Computed values

Crystal & Symmetry & System & Method & Result \\
\hline
CuNi$_6$O$_{12}$ & I4$_1$/amd, No. 141 & double counting: following, bands: r2scan, kelvin: 600 & r2SCAN+DMFT at 600 K & resistivity change with the assumed scattering rate scaled by 0.1 8 %; electronic contribution to the thermal conductivity of the paramagnetic phase at 600 K (DMFT) 0.8 W m-1 K-1 \\
Hf$_2$TaMn$_3$ & P$\bar{3}$m1, No. 164 & double counting: fixed, bands: r2scan, kelvin: 600 & r2SCAN+DMFT at 600 K with a fixed double counting & resistivity change with the assumed scattering rate scaled by 0.1 84 % \\